Computed values

Task: estimate the DFT (r2SCAN) result for PrCuAl [P-62m] (remark: metallic, and in good metals electrons carry most of the heat).
Answer: B/G ratio 2.31, speed of longitudinal sound waves 4.33 km/s, transverse wave speed c_T 2.27 km/s, average acoustic velocity 2.54 km/s, Debye temperature 274 K and minimal lattice thermal conductivity (k_min) 0.65 W/mK

Q: What does r2SCAN+rVV10 give for Y8Si3PTe4 [R-3m, no. 166]?
A: The G is 46.4 GPa, the Young's modulus (Y) is 114 GPa, the Poisson's ratio is 0.23, the volumetric mass density is 5.16 g/cm3, the bulk modulus B is 69.5 GPa and the universal anisotropic index is 0.64.

Task: estimate the r2SCAN+rVV10 result for the barium hafnium arsenide Ba2HfAs3 [Cmcm, no. 63].
Answer: Hf–As nearest-neighbor distance 2.51 Å and Ba–As nearest-neighbor distance 3.29 Å

Task: estimate the DFT-PBEsol result for CuEuSF [P4/nmm, no. 129] (under uniaxial strain of -1% in the [001] direction).
Answer: average transverse strain 0.334 %

Q: What does DFT (r2SCAN) give for a (010) slab of zirconium tantalum carbide ZrTaC2 [C2/m, no. 12] (4.8 Å thick film)?
A: The density of electronic states g(E) within roughly 0.2 eV on either side of the Fermi level is 0.378 states/eV per atom.

Task: estimate the r2SCAN+D3(BJ) result for C7H4I2Se [P21/m] (remark: doubtful).
Answer: conduction-band effective mass 1.98 m0

Task: estimate the DFT (r2SCAN) result for the Mn-Fe compound MnFe15 [Pm-3m, no. 221].
Answer: saturation magnetisation μ_0M_s 2.19 T and spin polarization at the Fermi level -19 %

Task: estimate the r2SCAN with HSE06 band edges result for the O self-interstitial in gallium aluminum oxide GaAlO3 [Pna21, no. 33] (under the most favorable growth conditions for the defect) (remark: further charges may be stable).
Answer: formation energy at the VBM for charge state 0 3.42 eV, formation energy at the VBM for charge state -1 7.42 eV and formation energy at the VBM for charge state -2 10.27 eV

Q: What does TASK give for Ga replacing W in strontium tungstate (SrWO4) [C2/c, no. 15] (1-in-4 replacement)?
A: The net spin magnetic moment per cell is 3 μB and the highest spin moment of any atom is 0.696 μB.

Q: What does r2SCAN+rVV10 give for SiC (110) [F-43m] with a Ta2Se (001) [P4/nmm] overlayer?
A: The shortest distance across the interface is 3.00 Å and the interfacial dipole is -1.18 eV.

Q: What does DFT (r2SCAN) give for the Pt-Pd-Zn compound Pt5Pd2Zn [I4/mmm, no. 139]?
A: The density of electronic states g(E) within roughly 0.2 eV on either side of the Fermi level is 0.932 states/eV per atom.

Task: estimate the DFT-PBEsol result for barium hexafluoronickelate(IV) (BaNiF6) [R-3m, no. 166] (under uniaxial strain of +1% in the [1-100] direction).
Answer: lowest ω_opt(Γ) (< 0 if imaginary) -30.75 1/cm, average high-frequency dielectric constant 3.165 and directionally averaged long-wavelength refractive index 1.779

Q: What does DFT (r2SCAN) give for the La-Pt-Sn compound La2PtSn3 [Cm, no. 8]?
A: The La 5d partial density of states at the Fermi level per eV per La atom is 0.49, the La 4f partial density of states at the Fermi level per eV per La atom is 0.066, the Pt 5d partial density of states at the Fermi level per eV per Pt atom is 0.15, the Sn 5s partial density of states at the Fermi level per eV per Sn atom is 0.025 and the Sn 5p partial density of states at the Fermi level per eV per Sn atom is 0.23.

Task: estimate the r2SCAN with HSE06 band edges result for the O vacancy in CaBa2C6O6N6 [R-3, no. 148] (equilibrated with the crystal's decomposition phases) (remark: further charges may be stable).
Answer: ΔH_f (E_F = E_VBM + E_g/2) 2.00 eV

Task: estimate the DFT (r2SCAN) result for the Y-Au-Al compound Y3AuAl3 [C2/m, no. 12].
Answer: computed energy gap 0.00 eV

Q: What does DFT (r2SCAN) give for a (112) slab of iron nickel germanide Fe2Ni8Ge [C2/m, no. 12]?
A: The work function Φ is 4.92 eV.